Simulation summary

HSE06 hybrid DFT predicts that tetragonal NaMgP (space group P4/nmm) has a theoretical smallest direct band-gap energy E<sub>g</sub>,dir of 2.42 eV and a theoretical energy gap including spin-orbit interaction of 2.41 eV.
HSE06 hybrid DFT predicts that trigonal InGeO<sub>3</sub> (space group P-31m) has a theoretical smallest direct band-gap energy E<sub>g</sub>,dir of 3.03 eV.
r²SCAN+rVV10 gives trigonal RbTmSnI<sub>6</sub> (space group P312) (remark: 4f levels left out) a theoretical smallest direct band-gap energy E<sub>g</sub>,dir of 3.14 eV, a theoretical energy gap including spin-orbit interaction of 2.86 eV and a theoretical smallest same-k valence-to-conduction gap with SOC of 2.86 eV.
HSE06 hybrid DFT gives trigonal KNaTiBr<sub>6</sub> (space group P312) a theoretical smallest direct band-gap energy E<sub>g</sub>,dir of 2.88 eV and a theoretical energy gap including spin-orbit interaction of 2.76 eV.
HSE06 hybrid DFT gives tetragonal K<sub>4</sub>TlF<sub>5</sub> (space group I4/m) a theoretical smallest direct band-gap energy E<sub>g</sub>,dir of 5.73 eV, a theoretical energy gap including spin-orbit interaction of 5.19 eV and a theoretical smallest same-k valence-to-conduction gap with SOC of 5.21 eV.
HSE06 hybrid DFT predicts that orthorhombic (NH<sub>4</sub>)<sub>3</sub>Ta<sub>2</sub>(NH)<sub>3</sub>Cl<sub>7</sub> (space group Cmcm) has a theoretical smallest direct band-gap energy E<sub>g</sub>,dir of 3.35 eV, a theoretical energy gap including spin-orbit interaction of 3.28 eV and a theoretical smallest same-k valence-to-conduction gap with SOC of 3.29 eV.
HSE06 hybrid DFT predicts that LiRaVF6 (space group C2) has a theoretical smallest direct band-gap energy E<sub>g</sub>,dir of 3.74 eV and a theoretical energy gap including spin-orbit interaction of 3.74 eV.
HSE06 hybrid DFT gives orthorhombic KCdI<sub>3</sub> (space group Pnma) a theoretical smallest direct band-gap energy E<sub>g</sub>,dir of 3.31 eV, a ρ of 4.55 g/cm3 and an energy above the lowest-energy combination of other phases of 31 meV atom⁻¹.
HSE06 hybrid DFT gives SrZnMnSe3 (space group Cmcm) a theoretical smallest direct band-gap energy E<sub>g</sub>,dir of 2.63 eV.
r²SCAN+U predicts that monoclinic BaMoF<sub>5</sub> (space group C2/c) has a theoretical smallest direct band-gap energy E<sub>g</sub>,dir of 3.94 eV.
r2SCAN meta-GGA predicts that Na2CO3 (space group C2/m) has a theoretical smallest direct band-gap energy E<sub>g</sub>,dir of 4.89 eV.
HSE06 hybrid DFT gives monoclinic AgPd<sub>3</sub>Cl<sub>8</sub> (space group C2/m) a theoretical smallest direct band-gap energy E<sub>g</sub>,dir of 1.50 eV.